GdYO2 [P63/mmc]
functional: r2SCAN
O 2p orbital occupancy per atom: 4.9
O 2p-band center vs. EF (occupied states): -5.18 eV

Mg2Pd3In5 [Cmc21]
functional: r2SCAN
bare plasma frequency ωpl: 4.97 eV
root-mean-square Fermi velocity: 7.41 ×10⁵ m/s
electrical resistivity times electron MFP: 15.9 ×10⁻¹⁶ Ω m²
lowest free-carrier plasma energy: 3.74 eV
max. plasma freq.: 6.13 eV
figure of merit ρλ along the optimal transport axis: 11.4 ×10⁻¹⁶ Ω m²

Nb2 O4 V1 [P1]
functional: r2SCAN+U
atomic volume: 12.8 A^3/atom

glassy Hf0.48Ti0.22La0.2Ba0.1O1.8
functional: r2SCAN+rVV10
remark: a learned potential made the glass; this method failed its lab check; its conductivities tend to be low
harmonic Allen-Feldman heat conductivity at 300 K: 0.705 W/m-K
Dth at 300 K: 0.308 mm²/s

Hf2 O8 Si1 Ti1 [Cmm2]
functional: SevenNet-0 (machine-learned potential)
atomic volume: 11.0 A^3/atom

C22H28I2N4Ni [P-1]
functional: r2SCAN+rVV10
zz component of the Ni electric-field-gradient tensor in its principal axis system: -10.7 ×10²¹ V/m²
EFG asymmetry parameter η at the Ni site: 0.99
Ni quadrupolar coupling constant CQ (absolute value): 41.8 MHz
highest nuclear quadrupole resonance frequency of nickel: 24.1 MHz
zz component of the I electric-field-gradient tensor in its principal axis system: 52.8 ×10²¹ V/m²
EFG asymmetry parameter η at the I site: 0.25

Ag2 Ge1 Hg1 Te4 [I-4], -0.75% (001) biaxial strain
functional: B1WC
calculated energy gap: 0.50 eV

Lu2 N3 Zr1 [P-3m1]
functional: HSE06
density of states within about 0.2 eV of the Fermi energy: 0.145 states/eV per atom
Hill shear modulus: 166.9 GPa
polycrystalline Young's modulus (Hill): 397.5 GPa
C11: 435.9 GPa
C12: 103.1 GPa
C13: 104.3 GPa

Mg2FeRuAs2 [C2/m]
functional: r2SCAN
bare plasma frequency ωpl: 1.48 eV
root-mean-square Fermi velocity: 1.73 ×10⁵ m/s
electrical resistivity times electron MFP: 42.1 ×10⁻¹⁶ Ω m²
lowest free-carrier plasma energy: 1.24 eV
max. plasma freq.: 1.77 eV
figure of merit ρλ along the optimal transport axis: 31.7 ×10⁻¹⁶ Ω m²

alpha″-Fe8N, (1 0 1) surface, terminated by half a plane of N over 3 Fe
functional: r2SCAN
surface energy σ: 2.41 J/m²

Ac1 B2 O6 Rb3 [P-3m1]
functional: r2SCAN
mean Rb Bader volume: 26.1 Å3
mean Ac Bader volume: 22.0 Å3
mean B Bader volume: 1.8 Å3
mean O Bader volume: 18.1 Å3

Ge1 Mg1 Se2 [P-3m1], mobile electrons
functional: HSE06+SOC
Seebeck coefficient at 300 K and a carrier concentration of 1e+18 cm⁻³: -289 μV/K
Seebeck coefficient at 300 K and a carrier concentration of 1e+19 cm⁻³: -123 μV/K
Seebeck coefficient at 300 K and a carrier concentration of 1e+20 cm⁻³: -98 μV/K
Seebeck coefficient at 300 K and a carrier concentration of 1e+21 cm⁻³: -44 μV/K